Crystal & Space group & System & Method & Remark & Result \\
\hline
C$_{10}$H$_8$N$_2$O$_2$S & No. 2 & - & r2SCAN+rVV10 & - & C–H nearest-neighbor distance 1.08 angstrom; NN N–N separation 1.12 angstrom; C–O nearest-neighbor distance 1.23 angstrom; C–N nearest-neighbor distance 1.31 angstrom; NN C–C separation 1.39 angstrom; O–S nearest-neighbor distance 1.49 angstrom \\
CaLa$_2$YS$_4$ & No. 10 & - & r2SCAN & - & reflectance dip wavelength 400 nm; reflectance at the dip minimum 6 % \\
Mg$_2$Y$_3$Ag & No. 123 & cell parameters taken from Mg$_2$Sc$_3$Ag & optB88-vdW & - & density of states N(E) averaged over approximately E$_F$ ± 0.2 eV 0.838 states/eV per atom \\
SrZn$_5$Ga$_7$ & No. 44 & - & r2SCAN & - & real part of the dielectric constant at a wavelength of 633 nm -31; imaginary dielectric function ε$_2$(633 nm) 27 \\
VNiP & No. 189 & - & r2SCAN + spin-orbit coupling & - & V orbital moment for magnetization along [210] -0.009 μ_B; V orbital magnetic moment (spin quantization axis along b) -0.009 μ_B \\
Ru$_2$ZrSn & No. 123 & - & r2SCAN & - & Zr quadrupolar coupling magnitude 9.12 MHz; highest-frequency Zr NQR line 2.74 MHz; Sn-site V$_{zz}$ 9.54 ×10²¹ V/m²; EFG asymmetry (Sn) 0.00 \\
Ni$_{14}$GaAs & No. 123 & - & r2SCAN & - & net spin moment 0.50 μB per atom \\
ilmenite-type ZnSnO3 & R-3 & interstitial Zn & r2SCAN with HSE06 band edges & further charges may be stable & transition level ε(2+/1+) measured from the VBM 3.29 eV; transition level ε(2+/1+) measured down from the CBM 0.07 eV; transition level ε(1+/0) measured from the VBM 3.34 eV; transition level ε(1+/0) measured down from the CBM 0.02 eV \\
a-Si-Mg-O-N (cation ratio Si:Mg = 82:18, N/(N+O) = 0.14) & - & - & r2SCAN+rVV10 & a learned potential made the glass & material density 2.545 g/cc; Young's modulus E 94.951 GPa; mean coordination of the cations 4.091; avg. bond length 1.721 angstrom; formation energy relative to the pure elements -2.654 eV per atom \\
NaReF$_6$(1 1 0) surface & No. 225 & 8.9 Å thick film & PBEsol & - & net spin moment 0.25 μB per atom \\
Sc$_3$ZrRh$_4$ & No. 166 & - & r2SCAN & - & volume-specific absorption cross-section σ$_{abs}$/V of a small sphere in H₂O (400–700 nm) 19 μm²/μm³; volume-specific absorption cross-section σ$_{abs}$/V of a small sphere in H₂O (700–1350 nm) 7.2 μm²/μm³ \\
IrPSe & No. 31 & - & r2SCAN shifted to the HSE06 gap & - & calculated onset energy in excess of the band gap E$_g$ 0.66 eV; direct absorption edge (α = 10 μm⁻¹) 2.54 eV; absorption coefficient at 589 nm from direct transitions 0.00 per μm; photovoltaic efficiency limit of a 0.5 μm film from direct optical transitions 11.7 % \\
Cu$_5$AgZn$_2$ & No. 38 & - & r2SCAN & - & average Bader volume per Cu atom 12.3 Å3; average Bader volume per Ag atom 15.7 Å3; average Bader volume per Zn atom 12.0 Å3 \\
ordered AlSb$_{0.5}$As$_{0.5}$ & No. 115 & carbon replacing antimony (C$_{Sb}$) & r2SCAN+rVV10 with HSE06 band edges & - & transition level ε(0/1-) measured from the VBM 0.05 eV; transition level ε(0/1-) measured down from the CBM 1.28 eV \\
Y$_8$C$_3$OSe$_4$ & No. 166 & - & r2SCAN & - & formation energy per atom -1.71 eV per atom \\
Cu2WO4 & P-1 & Nb on W's site, site 2i at 0.35 0.64 0.77 & r2SCAN with HSE06 band edges & further charges may be stable & no. of unpaired e⁻ (charge 0) 1; no. of unpaired e⁻ (charge -1) 0.00 \\
CsCu$_2$Cl$_3$ & No. 63 & holes & r2SCAN + spin-orbit coupling & The holes are so heavy that they may hop rather than move in bands, which the calculation assumes & S (600 K, doping 1e+18 cm⁻³) 843 μV/K; S (600 K, doping 1e+19 cm⁻³) 644 μV/K; S (600 K, doping 1e+20 cm⁻³) 447 μV/K; S (600 K, doping 1e+21 cm⁻³) 253 μV/K \\
CsSc5S8 & C2/m & - & r2SCAN & - & conduction-band density-of-states effective mass 2.5 m_0; conduction-band effective DOS at 300 K 9.9e+19 cm⁻³; energy separation between the two lowest conduction bands 0.29 eV; m$_h$ 0.78 m_0; density-of-states mass m$_d$* for holes 1.5 m_0; effective density of states in the valence band at 300 K 4.4e+19 cm⁻³ \\
YThN$_2$ & No. 123 & - & r2SCAN & - & atomic volume 16.1 Å3/atom \\
Mn$_3$FeAs$_2$ & No. 72 & - & r2SCAN & - & average Bader volume per Mn atom 12.0 Å3; average Bader volume per Fe atom 11.9 Å3; average Bader volume per As atom 21.2 Å3 \\
Pd4PbSnBi2 & Cm & - & r2SCAN+rVV10 & - & net spin moment 0.00 μB per atom \\
Mo deposited on AlAs (110) & - & - & r2SCAN with HSE06 band edges & this method failed a lab check: a barrier's change between two contacts on one III–V crystal; this method failed a lab check: a barrier's change between two nitrides or other such compounds on Si or Ge & Φ$_{Bn}$ 0.819 eV; Φ$_{Bp}$ 1.17 eV \\
ordered Mg$_{0.5}$Zn$_{0.5}$Ga$_2$O$_4$ & No. 12 & neutral gallium-site vacancy (V$_{Ga}$) (4-fold site), 28-atom cell, chemical potentials of the pure elements & HSE06 & doubtful: it includes the strain energy of another functional's geometry & defect formation enthalpy ΔH$_f$ 10.03 eV \\
Mg$_2$ZrNi$_9$ & No. 166 & - & r2SCAN & - & d ln M/d ln V 1.89; bulk modulus −V(∂P/∂V) 164 GPa \\
Ba$_6$RhAs$_2$Cl$_3$ & No. 12 & - & r2SCAN+rVV10 & - & As 4p orbital occupancy per atom 5.0; centre of gravity of the occupied As 4p states with respect to the top of the valence band -0.40 eV; Cl 3p orbital occupancy per atom 5.8; centre of gravity of the occupied Cl 3p states with respect to the top of the valence band -4.59 eV \\
Sc2Cu2Ga3 & Cmcm & - & r2SCAN & - & average Bader volume per Sc atom 12.0 Å3; average Bader volume per Cu atom 15.6 Å3; average Bader volume per Ga atom 20.4 Å3 \\
Zn$_3$BeS$_4$ & No. 121 & - & r2SCAN & - & 11 component of the elastic stiffness tensor in Voigt notation 120 GPa; 12 component of the elastic stiffness tensor in Voigt notation 65.1 GPa; 13 component of the elastic stiffness tensor in Voigt notation 65.3 GPa; 33 component of the elastic stiffness tensor in Voigt notation 118 GPa; 44 component of the elastic stiffness tensor in Voigt notation 56.9 GPa; 66 component of the elastic stiffness tensor in Voigt notation 57.2 GPa \\
zinc-blende Ge$_{0.5}$Si$_{0.5}$ & No. 216 & - & r2SCAN & - & conduction-band density-of-states effective mass 1.2 m_0; conduction-band effective DOS at 300 K 3.3e+19 cm⁻³; energy separation between the two lowest conduction bands 0.30 eV; m$_h$ 0.26 m_0; density-of-states mass m$_d$* for holes 0.95 m_0; effective density of states in the valence band at 300 K 2.3e+19 cm⁻³ \\
VGeSb & P4/nmm & - & r2SCAN & - & V-site V$_{zz}$ -4.09 ×10²¹ V/m²; EFG asymmetry (V) 0.00; V quadrupolar coupling magnitude 5.14 MHz; highest-frequency V NQR line 1.10 MHz; Ge-site V$_{zz}$ -10.7 ×10²¹ V/m²; EFG asymmetry (Ge) 0.00 \\
FeNiP$_6$ & No. 12 & - & r2SCAN & - & ε$_2$^inter(0.5 eV) 3.7; ε$_2$^inter(0.75 eV) 2.3; ε$_2$^inter(1 eV) 2.9; ε$_2$^inter(1.25 eV) 5.9; ε$_2$^inter(1.5 eV) 8.2; ε$_2$^inter(2 eV) 16 \\
Sb$_2$TeSe$_2$ & No. 166 & - & r2SCAN + spin-orbit coupling & The undoped crystal's own electrons and holes change the coefficient by 10 μV/K or more up to 10¹⁹ per cm³ at 600 K and up to 10²⁰ at 900 K, and the second set's often at heavier doping and lower temperature too. Those values, of which some even have their sign reversed, hang on the gap, and on giving electrons and holes the same relaxation time. r2SCAN usually makes a gap too narrow. HSE06 gives these bands a gap of 0.50 eV & relaxation-time-normalized electrical conductivity of the undoped crystal parallel to the a axis at 300 K 0.0015 ×10¹⁸ per Ω m s; relaxation-time-normalized electrical conductivity of the undoped crystal parallel to the a axis at 900 K 1.5 ×10¹⁸ per Ω m s; intrinsic c-axis conductivity per unit relaxation time (σ$_c$/τ) at T = 900 K 0.64 ×10¹⁸ per Ω m s \\
SrBi$_2$Se$_4$(0001) surface & No. 166 & terminated by Se over Bi, from the bulk band edges & r2SCAN+rVV10 & - & CBM depth below vacuum 4.96 eV \\